film of Hf$_{2}$Si(001) [I4/mcm] on HgCdTe$_{2}$(001) [P-4m2] [zincblende (100)] by r2SCAN+rVV10 → shortest interfacial contact distance 2.84 angstrom, interface dipole 0.23 eV
AlGaN (Al fraction 0.75)/AlN heterojunction, coherently strained to (10−10)-oriented AlN by HSE06 + spin-orbit coupling (remark: this method failed a lab check: barrier for holes) → barrier height for holes going from Al$_{0.75}$Ga$_{0.25}$N to AlN 0.251 eV
C20H26CoF8N4O10 (P-1), (001) surface, ending in half a plane of H over 2 H (out of FH2), CH (out of CFH) and H and, on the other side, ending in F (out of CFH) over F (out of FH2), half a plane of H and C2O2 by r2SCAN+rVV10 → energy of the lowest unoccupied surface state below the CBM 0.28 eV, mean tensile surface stress averaged over in-plane directions 0.1 N/m
orthorhombic Mg$_{3}$NiO$_{4}$ (magnesium nickel oxide) (Cmmm) by r2SCAN+U → maximum integrated spin magnetization within an atomic sphere 1.69 Bohr magnetons